## La2ZrO5 (space group Pnma)
r2SCAN + spin-orbit coupling results
valence spin splitting: 0.00 meV
valence spin splitting coefficient α: 0.00 eV Å
conduction spin splitting: 0.00 meV
conduction spin splitting coefficient α: 0.00 eV Å

## FrCu₂BrCl₂ (space group P2₁/m, no. 11)
r2SCAN + spin-orbit coupling results
valence spin splitting: 0.00 meV
valence spin splitting coefficient α: 0.00 eV Å
conduction spin splitting: 0.00 meV
conduction spin splitting coefficient α: 0.00 eV Å

## MgTi2O2(PO4)2 (space group P21/c)
r2SCAN + spin-orbit coupling results
valence spin splitting: 0.00 meV
valence spin splitting coefficient α: 0.00 eV Å
conduction spin splitting: 0.00 meV
conduction spin splitting coefficient α: 0.00 eV Å

## AgAl₂Te₃Br (space group Cm, no. 8)
r2SCAN + spin-orbit coupling results
valence spin splitting: 26 meV
valence spin splitting coefficient α: 0.62 eV Å
conduction spin splitting: 10 meV
conduction spin splitting coefficient α: 0.32 eV Å

## Ca₃TeS₂ (space group Immm, no. 71)
r2SCAN + spin-orbit coupling results
valence spin splitting: 0.00 meV
valence spin splitting coefficient α: 0.00 eV Å
conduction spin splitting: 0.00 meV
conduction spin splitting coefficient α: 0.00 eV Å

## KLiS2O7 (space group P-1)
r2SCAN + spin-orbit coupling results
valence spin splitting: 0.00 meV
valence spin splitting coefficient α: 0.00 eV Å
conduction spin splitting: 0.00 meV
conduction spin splitting coefficient α: 0.00 eV Å

## MoSeS (space group P-3m1, no. 164)
r2SCAN + spin-orbit coupling results
valence spin splitting: 0.00 meV
valence spin splitting coefficient α: 0.00 eV Å
conduction spin splitting: 0.00 meV
conduction spin splitting coefficient α: 0.00 eV Å

## La2Si3O9 (space group P63/m)
r2SCAN + spin-orbit coupling results
valence spin splitting: 0.00 meV
valence spin splitting coefficient α: 0.00 eV Å
conduction spin splitting: 0.00 meV
conduction spin splitting coefficient α: 0.00 eV Å